LDA run on orthorhombic VSnS3Se (Ima2) finished: mean density of states in a window of roughly ±0.4 eV centred on EF = 0.581 states/eV per atom, spin polarisation of the electronic states near the Fermi level = 36.81 %, maximum local spin moment = 0.780 μB
r²SCAN run on orthorhombic Y3Ni3Cu (Cmcm) finished: average Bader charge of Y = 1.49 e, average Bader charge of Ni = -1.26 e, average Bader charge of Cu = -0.69 e
r²SCAN with spin–orbit coupling run on trigonal Mg3Nb6O11 (P-3m1) (remark: The undoped crystal's own electrons and holes change the coefficient by 10 μV/K or more up to 10¹⁹ per cm³ at 600 K and up to 10²⁰ at 900 K, and the second set's often at heavier doping and lower temperature too. Those values, of which some even have their sign reversed, hang on the gap, and on giving electrons and holes the same relaxation time. r2SCAN usually makes a gap too narrow. HSE06 gives these bands a gap of 1.20 eV) finished: 300 K thermoelectric power (TEP) without doping = -212 μV K⁻¹, 600 K thermoelectric power (TEP) without doping = -98 μV K⁻¹, 900 K thermoelectric power (TEP) without doping = -48 μV K⁻¹
r²SCAN with spin–orbit coupling run on orthorhombic GeTeSe (Immm) (remark: The undoped crystal's own electrons and holes change the coefficient by 10 μV/K or more up to 10²¹ per cm³ at 300 K, up to 10²¹ at 600 K and up to 10²¹ at 900 K, and the second set's often at heavier doping and lower temperature too. Those values hang on the overlap, and on giving electrons and holes the same relaxation time. r2SCAN can close a real gap) finished: Seebeck tensor component Saa at 300 K without doping = 18 μV K⁻¹, Seebeck tensor component Saa at 600 K without doping = 31 μV K⁻¹, Seebeck tensor component Saa at 900 K without doping = 38 μV K⁻¹, Sb (undoped, 300 K) = -18 μV K⁻¹, Sb (undoped, 600 K) = -34 μV K⁻¹, Sb (undoped, 900 K) = -50 μV K⁻¹
r²SCAN run on tetragonal SrPd4As2 (P42/mnm), (211) slab finished: E_vac − EF = 4.02 eV
HSE06 run on tetragonal RbLiPa2S5 (I4/mcm) finished: computed band-gap energy = 0.83 eV
r²SCAN with spin–orbit coupling run on β′-As2Te3 (P21/m) (remark: The undoped crystal's own electrons and holes change the coefficient by 10 μV/K or more up to 10¹⁹ per cm³ at 600 K and up to 10²⁰ at 900 K, and the second set's often at heavier doping and lower temperature too. Those values, of which some even have their sign reversed, hang on the gap, and on giving electrons and holes the same relaxation time. r2SCAN usually makes a gap too narrow. In the DFT code and without spin-orbit coupling, HSE06 gives these bands a gap of 0.62 eV) finished: thermopower S (undoped, best-conducting direction, 300 K) = -89 μV K⁻¹, thermopower S (undoped, best-conducting direction, 600 K) = -35 μV K⁻¹, thermopower S (undoped, best-conducting direction, 900 K) = -9 μV K⁻¹, intrinsic thermopower along the second most conductive direction at 300 K = -306 μV K⁻¹, intrinsic thermopower along the second most conductive direction at 600 K = -136 μV K⁻¹, intrinsic thermopower along the second most conductive direction at 900 K = -74 μV K⁻¹
HSE06 run on amorphous InGaZnO4, interstitial H, mean over sites (remark: this method failed its lab check; a learned potential made the glass; often metastable) finished: (+/−) charge transition level above the VBM = 3.46 eV, (+/−) charge transition level below the CBM = -0.79 eV
SCAN run on trigonal Cs2MoI3Br3 (P3m1), 1 + 1 superlattice (remark: doubtful: it includes the strain energy of another functional's geometry) finished: enthalpy of formation = -1.27 eV per atom
Stillinger-Weber (force field) run on rhombohedral Cd3Zn2Se2Te3 (R3m), +1.5% biaxial strain in the (0001) plane, other dimensions held finished: energy difference ΔE with respect to the unstrained lattice = 4.815 meV per atom, mean in-plane normal stress in the tension-positive convention = 1.742 GPa
r²SCAN+rVV10 run on triclinic Ba(O2)F3 (P-1) finished: magnetic moment per atom = 0.00 μ_B/atom
r²SCAN+rVV10 with HSE06 band edges run on tetragonal AgCuZnSiTe4 (I-4), strontium at the silver position (SrAg), in the growth that favours it most finished: formation energy E_f of the defect with charge +1 for a Fermi level at the top of the valence band = 1.91 eV, formation energy E_f of the defect with charge 0 for a Fermi level at the top of the valence band = 2.88 eV, formation energy E_f of the defect with charge -1 for a Fermi level at the top of the valence band = 4.13 eV
r²SCAN run on rhombohedral ordered Sr0.25Ca0.75Mg2 (R3m) finished: average Bader charge of Sr = 1.17 e, average Bader charge of Ca = 1.25 e, average Bader charge of Mg = -0.62 e
HSE06 run on MgIn2SnAs4 (I-42m), Sn on In's site finished: (+/0) charge transition level above the VBM = 0.92 eV, (+/0) charge transition level below the CBM = 0.00 eV
r²SCAN+U run on orthorhombic BaNiO2 (Cmcm) finished: ε∞ = 4.58, phonon contribution to the static permittivity = 28.0, refractive index n = 2.14, n_max − n_min = 0.329, optical reflectivity at photon energies below Eg = 0.132, electronic part of the polarisability (αel) = 8.16 Å³ per formula unit
r²SCAN run on monoclinic Pb2ZnSn3Se6 (C2/m) finished: computed band-gap energy = 0.50 eV